{"compound": "Na3TeF", "space_group": "Pm-3m", "system": "at 6 GPa", "method": "r2SCAN meta-GGA", "remark": "without LO-TO splitting", "top optical phonon [cm⁻¹]": 336}
{"compound": "SrAgSb (strontium silver antimonide)", "space_group": "P63/mmc", "method": "r²SCAN+rVV10", "remark": "without LO-TO splitting", "top optical phonon [cm⁻¹]": 162}
{"compound": "Hf2Pt3Pd intermetallic", "space_group": "P4mm", "method": "DFT (PBEsol)", "remark": "without LO-TO splitting", "top optical phonon [cm⁻¹]": 176}
{"compound": "Sc3Tl2InSe6 (scandium thallium indium selenide)", "space_group": "C2/m", "method": "PET-MAD-S 1.6 (machine-learned potential)", "remark": "without LO-TO splitting", "top optical phonon [cm⁻¹]": 268}